Simulation summary

crystal & space group & method & result \\
\hline
h-magnesium monoxide & P63/mmc & SCAN & unit-cell volume 43.41 Å³; number of formula units Z 2 \\
C10H10Br6IN2P & C2/m & HSE06+D3 & unit-cell volume (60 atoms) 998.0 Å³; volume per atom 16.63 Å³ \\
HfSnO4 & C2/m & optB88-vdW & unit cell volume 346.0 Å³; number of atoms in the cell 24 \\
TaAl8 & I4/mmm & r²SCAN & cell volume 288.4 Å³; number of atoms in the cell 18 \\
NbMo2 & I4/mmm & optB88-vdW & volume of the unit cell (6 atoms) 99.18 Å³ \\
La2Fe2Si2C & C2/m & r²SCAN & volume of the conventional unit cell (Z = 2) 248.7 Å³ \\
PtPdNi2Ge4 & Pm & LDA & unit-cell volume 114.3 Å³; number of atoms in the cell 8 \\
Ta2RuAl3 & R-3m & N12 & unit cell volume (hexagonal axes) 269.4 Å³; number of atoms in the cell 18 \\
Nb3W & Fm-3m & GGA-PBE & volume of the unit cell 279.4 Å³; number of atoms in the cell 16 \\
Ti2MoPt & P4/mmm & PET-OMAD-S (machine-learned potential) & unit cell volume 60.88 Å³; number of atoms in the cell 4; volume per atom 15.22 Å³ \\
ZnP2H2 & P1 & r²SCAN & unit cell volume 300.8 Å³; number of atoms in the cell 20 \\
Na2CuBi3ZrS8 & C2/m & r²SCAN & unit cell volume (30 atoms) 698.3 Å³; volume per atom 23.28 Å³ \\
Zr3TiW2Si4 & Amm2 & GGA-PBEsol & unit cell volume 323.3 Å³; number of formula units Z 2 \\
Cs2VOF5 & I4mm & GGA-PBEsol & unit cell volume 355.1 Å³; number of formula units Z 2; volume per atom 19.73 Å³ \\
LiMn(PO4)(OH) & P-1 & r2SCAN+U & conventional cell volume (Z = 2) 173.3 Å³ \\
NiCoSe3 & Cmc21 & GGA-PBEsol & unit cell volume 320.3 Å³; number of atoms in the cell 20 \\